{"compound": "Ni3P", "space_group": "I-4", "method": "DFT (PBEsol)", "local spin moment on Ni [μB]": 0.00}